Computed values

r²SCAN+U predicts that Ga4Mn3LaO12 [No. 204] has a field gradient's asymmetry (Ga) of 0.00, a quadrupole coupling size (Ga) of 0.581 MHz, a highest NQR line (Ga) of 0.290 MHz, a field gradient Vzz (O) of -6.46 ×10²¹ V/m², a field gradient's asymmetry (O) of 0.21 and a quadrupole coupling size (O) of 4.00 MHz.
r2SCAN meta-GGA gives Al3RuHf2 [No. 166] a states at the Fermi level per eV per atom of its element (Hf 5d) of 1.25, a states at the Fermi level per eV per atom of its element (Ru 4d) of 0.81 and a states at the Fermi level per eV per atom of its element (Al 3p) of 0.23.
r2SCAN meta-GGA predicts that Ca2Ni3CuSi4 [P-4m2] has a resistivity times mean free path along worst axis of 21.4 ×10⁻¹⁶ Ω m².
PET-OMat-S (machine-learned potential) gives Bi3Sc6SbTe2 [No. 5] a transverse speed of sound in a polycrystal of 2.079 km/s and an elastic Debye temperature of 231.4 K.
r2SCAN meta-GGA gives LaRhGeN [P4/nmm] an absorption of a small sphere in water (400 to 700 nm) of 12 μm²/μm³ and an absorption of a small sphere in water (700 to 1350 nm) of 9.9 μm²/μm³.
r2SCAN meta-GGA gives Sn2PdRhBa [No. 129] an elastic constant (C11) of 124 GPa, an elastic constant (C12) of 51.9 GPa, an elastic constant (C13) of 67.1 GPa, an elastic constant (C33) of 96.2 GPa, an elastic constant (C44) of 39.3 GPa and an elastic constant (C66) of 31.5 GPa.
r²SCAN+rVV10 predicts that CuPt-ordered InAs0.5P0.5 (evaluated at temperature T = 600 K) has a lattice thermal conductivity (a) of 12 W/(m K), a lattice thermal conductivity (b) of 12 W/(m K) and a lattice thermal conductivity (c) of 12 W/(m K).
r²SCAN+rVV10 with HSE06 band edges predicts that cubic LaCd(111) deposited on rhombohedral CaCO3(10-14) (remark: this method failed a lab check: a barrier's change between two metals on one substrate) has an electron barrier of 1.96 eV and a hole barrier of 5.17 eV.
r²SCAN+D3(BJ) gives a sheet of VTeSe4 [P-1] (2 layers) a cleavage energy of 0.4 J/m2.
r²SCAN+rVV10 predicts that amorphous Si75B25 oxynitride with 14% N (remark: a learned potential made the glass) has a density of 2.233 g/cm³, a Young's modulus of 72.670 GPa, a mean coordination of the cations of 3.702, a mean bond length of 1.589 Å and a formation energy of -2.550 eV/atom.
PET-OMAD-S (machine-learned potential) predicts that Al5In3N7P [No. 156] has an energy of formation of -0.7 eV/atom.
HSE06 hybrid DFT gives Ni2CoPt6Cd3 [No. 12] (remark: doubtful) a volume of 16 Å³/atom.